DFT results

At the r2SCAN meta-GGA level, Sr2Fe2Ge2C (#12) shows an E_above_hull of 149 meV per atom, a cohesive energy per atom of 4.31 eV/atom, a total DOS at the Fermi energy of 0.50 per eV per atom, a bare electronic specific heat coefficient γ of 8.19 mJ/(mol K²) and a volumetric mass density of 5.34 g/cm³. According to r2SCAN meta-GGA, ordered LiTa0.25Nb0.75O3 (#146) has an equilibrium volume at 300 K of 10.73 Å^3/atom, a crystal density (300 K) of 5.25 g/cm³, a static bulk modulus B0 of 120 GPa, a bulk modulus of elasticity at 0 K of 114 GPa, a bulk modulus of elasticity at 300 K of 111 GPa and an isobaric heat capacity at 300 K of 96.5 J/(mol K). At the r2SCAN meta-GGA level, Cr2GeN (#166) shows an E_above_hull of 89 meV per atom, a cohesive energy per atom of 4.26 eV/atom, a total DOS at the Fermi energy of 0.48 per eV per atom, a bare electronic specific heat coefficient γ of 4.56 mJ/(mol K²) and a volumetric mass density of 6.63 g/cm³. According to r2SCAN+U, Fe2InSnO6 (#1) has a heat capacity at constant volume (50 K) of 24 J/(mol K), a heat capacity at constant volume (100 K) of 76 J/(mol K), a heat capacity at constant volume (200 K) of 155 J/(mol K), a heat capacity at constant volume (298 K) of 195 J/(mol K), a heat capacity at constant volume (600 K) of 233 J/(mol K) and a heat capacity at constant volume (1000 K) of 243 J/(mol K). According to PBEsol+DMFT, VMo3B4 (#6) has a Sommerfeld parameter γ of 10.312 mJ/(mol K²). At the r2SCAN meta-GGA level, Zr2Zn (I4/mmm) shows a phonon entropy at 50 K of 13.5 J/(mol K), a phonon entropy at 100 K of 42.0 J/(mol K), a phonon entropy at 200 K of 85.2 J/(mol K), a phonon entropy at 298 K of 113.4 J/(mol K), a phonon entropy at 600 K of 164.7 J/(mol K) and a phonon entropy at 1000 K of 202.5 J/(mol K). According to r2SCAN+rVV10, ordered W0.5Mo0.5TeSe (#187) has a phonon entropy at 50 K of 9.9 J/(mol K), a phonon entropy at 100 K of 32.4 J/(mol K), a phonon entropy at 200 K of 71.4 J/(mol K), a phonon entropy at 298 K of 98.7 J/(mol K), a phonon entropy at 600 K of 149.1 J/(mol K) and a phonon entropy at 1000 K of 186.9 J/(mol K). At the PBEsol+DMFT level, Ni7Ge (#225) (under biaxial strain of +3.6% in the (001) plane, other dimensions fixed) shows a Sommerfeld parameter γ of 99.20 mJ/(mol K²). According to r2SCAN+rVV10, Ge11As16Te73 glass (at.%) (remark: a learned potential made the glass) has a vibrational entropy S_vib at 300 K of 5.82 k_B per atom and a zero-point energy per atom of 19.4 meV per atom. According to r2SCAN meta-GGA, Sc8N5 (#166) has a heat capacity at constant volume (50 K) of 18 J/(mol K), a heat capacity at constant volume (100 K) of 90 J/(mol K), a heat capacity at constant volume (200 K) of 205 J/(mol K), a heat capacity at constant volume (298 K) of 259 J/(mol K), a heat capacity at constant volume (600 K) of 306 J/(mol K) and a heat capacity at constant volume (1000 K) of 317 J/(mol K). According to r2SCAN+U, SrCaCrF7 (Pnma) has a heat capacity at constant volume (50 K) of 41 J/(mol K), a heat capacity at constant volume (100 K) of 105 J/(mol K), a heat capacity at constant volume (200 K) of 180 J/(mol K), a heat capacity at constant volume (298 K) of 211 J/(mol K), a heat capacity at constant volume (600 K) of 239 J/(mol K) and a heat capacity at constant volume (1000 K) of 245 J/(mol K). At the PBEsol+DMFT level, Ti2MoCu (#225) shows a Sommerfeld parameter γ of 8.020 mJ/(mol K²). At the r2SCAN meta-GGA level, ordered Hf0.5Zr1.5Sn (#115) shows an E_above_hull of 61 meV per atom, a cohesive energy per atom of 5.48 eV/atom, a total DOS at the Fermi energy of 0.66 per eV per atom, a bare electronic specific heat coefficient γ of 4.68 mJ/(mol K²), a volumetric mass density of 8.34 g/cm³ and a ΔEf with SOC of -0.488 eV/atom. At the r2SCAN meta-GGA level, CuMnGeS4 (#74) shows a phonon entropy at 50 K of 15.4 J/(mol K), a phonon entropy at 100 K of 58.1 J/(mol K), a phonon entropy at 200 K of 140.7 J/(mol K), a phonon entropy at 298 K of 200.9 J/(mol K), a phonon entropy at 600 K of 317.1 J/(mol K) and a phonon entropy at 1000 K of 404.6 J/(mol K). At the r2SCAN meta-GGA level, Sm3Ru2Ge4 (#12) shows an E_above_hull of 19 meV per atom, a total DOS at the Fermi energy of 0.43 per eV per atom, a bare electronic specific heat coefficient γ of 9.09 mJ/(mol K²) and a volumetric mass density of 8.45 g/cm³. According to r2SCAN+rVV10, SiO2–B2O3 glass (96.9 mol% SiO2, 3.1 mol% B2O3) (remark: a learned potential made the glass) has a vibrational entropy S_vib at 300 K of 1.67 k_B per atom and a zero-point energy per atom of 106 meV per atom.